Compound, Symmetry, System, Theory, Remark, Result
ErCoGe, P4/nmm, -, DFT-r2SCAN, -, G 57 GPa; Young's modulus (Y) 143 GPa
BaCuP, I41md, -, DFT-r2SCAN, -, mean Bader atomic volume of barium 25.4 Å3; mean Bader atomic volume of copper 17.4 Å3; mean Bader atomic volume of phosphorus 26.8 Å3
Ba2HfTiO6, P4mm, Ti vacancy, DFT-HSE06, further charges may be stable, (2+/1+) double donor level above the valence band 0.55 eV; (2+/1+) double donor level below the conduction band 3.50 eV; (1+/0) donor level above the valence band 0.88 eV; (1+/0) donor level below the conduction band 3.18 eV; (0/4-) transition level above the valence band 1.38 eV; (0/4-) transition level below the conduction band 2.67 eV
calcium scandium silicate garnet, -, -, DFT-r2SCAN, -, √⟨u²⟩ per Cartesian component for Ca at 298 K 0.076 Å; √⟨u²⟩ per Cartesian component for Sc at 298 K 0.062 Å; √⟨u²⟩ per Cartesian component for Si at 298 K 0.058 Å; √⟨u²⟩ per Cartesian component for O at 298 K 0.072 Å
AgCuAl2S4, I-42m, "neutral S vacancy, S-rich", DFT-r2SCAN, -, unrelaxed formation energy E_f 4.46 eV; change in total magnetization 0.0 Bohr magnetons
TiMn3Co4, Im-3m, -, DFT-r2SCAN, -, optical absorption per unit volume of a small spherical particle in water between 400 and 700 nm 8.0 μm²/μm³; optical absorption per unit volume of a small spherical particle in water between 700 and 1350 nm 6.4 μm²/μm³
FeNi12Zn3, P4/mmm, -, DFT-r2SCAN, -, plasma frequency 4.86 eV; root-mean-square Fermi velocity 3.83 ×10⁵ m/s; figure of merit ρ0λ 10.2 ×10⁻¹⁶ Ω m²; smallest principal plasma frequency 4.44 eV; largest principal value of ωp 5.06 eV; ρλ product along the best axis 9.27 ×10⁻¹⁶ Ω m²
hexagonal promethium sesquioxide, -, absolute temperature 600 K, DFT-r2SCAN, -, grain-interior phonon thermal conductivity parallel to a at 100 nm grain size 2.5 W m-1 K-1; lattice contribution to the thermal conductivity along b within one grain of size 100 nm 2.5 W m-1 K-1; intragrain lattice thermal conductivity along c for a grain size of 100 nm 2.2 W m-1 K-1
Zr2Se2S(001) slab, Fddd, -, DFT-r2SCAN, -, surface energy 0.52 J m-2
Na2GaBSe4, I-4, -, DFT-r2SCAN, -, m*_DOS (electrons) 0.26 mₑ; effective density of states in the conduction band at 300 K 3.4e+18 per cm³; energy separation to the next conduction band 0.74 eV; effective mass (holes) 0.55 mₑ; mh* (DOS) 0.56 mₑ; 300 K effective density of valence-band states NV 1.1e+19 per cm³
Ta3W13, Amm2, -, PET-MAD-S 1.6 (machine-learned potential), -, cell volume per atom 16.3 Å^3/atom
Pd4Cu3Ga, I4/mmm, -, DFT-r2SCAN, -, unsigned quadrupole coupling constant (QCC) of Ga 1.09 MHz; highest NQR transition frequency for Ga 0.544 MHz
Ba2InUS6, P21/c, -, r2SCAN+rVV10, -, m*_DOS (electrons) 3.3 mₑ; effective density of states in the conduction band at 300 K 1.5e+20 per cm³; CB1–CB2 separation within the CBM spin channel 0.10 eV; mh* (DOS) 26 mₑ; 300 K effective density of valence-band states NV 3.3e+21 per cm³; VB1–VB2 splitting in the spin channel of the VBM 0.38 eV
TiRh2Ge, I4/mmm, -, optB88-vdW, -, D(E) averaged from about 0.4 eV below to about 0.4 eV above EF 0.514 states/eV per atom
Ag2Zn2TeO6(010) slab, C2/m, film thickness 4.6 Å, DFT-r2SCAN, -, E_vac − E_CBM 3.92 eV
YRhPtSi2, Cmme, "Zr substituting for Y, 1 in 6", vdW-DF3-opt1, doubtful: it includes the strain energy of another functional's geometry, substitution energy 1.09 eV